Computed values

orthorhombic Si2H6S [Pbcn] / r2SCAN+rVV10 / volume of the unit cell (72 atoms) 976.3 Å³
monoclinic Al2La2SeS3 [Pm] / DFT-r2SCAN / volume of the unit cell 179.3 Å³ / number of formula units Z 1
orthorhombic GaIrTi2 [Cmmm] / DFT-r2SCAN / volume of the unit cell (Z = 2) 121.0 Å³
tetragonal Ni3PtV2 [P4/mmm] / PET-OMat-S (machine-learned potential) / volume of the conventional unit cell 74.43 Å³ / number of atoms in the cell 6
orthorhombic Cu2Ca2Ge3 [Cmcm] / DFT-r2SCAN / conventional cell volume (Z = 4) 528.6 Å³
zinc-blende InSb [F-43m] / r2SCAN+rVV10 / conventional cell volume 277.3 Å³ / number of atoms in the cell 8 / volume per atom 34.66 Å³
PrAlO3 [R-3c] / r2SCAN0 / unit cell volume (hexagonal axes, 30 atoms) 316.8 Å³
orthorhombic TaLuO4 [Imm2] / MACE-MPA-0+D3(BJ) (machine-learned potential) / cell volume 618.2 Å³ / number of formula units Z 8 / volume per atom 12.88 Å³
orthorhombic SnTlI3 [Cmcm] / r2SCAN+rVV10 / unit cell volume (20 atoms) 788.0 Å³ / volume per atom 39.40 Å³
Cu3Au-type Zn3Ti / PET-OMat-S (machine-learned potential) / volume of the unit cell 60.21 Å³ / number of atoms in the cell 4
monoclinic PtNb4 [C2/m] / DFT-r2SCAN / cell volume (Z = 2) 172.4 Å³ / volume per atom 17.24 Å³
GdCo12B6 [R-3m] / DFT-r2SCAN / unit cell volume (hexagonal axes) 558.0 Å³ / number of atoms in the cell 57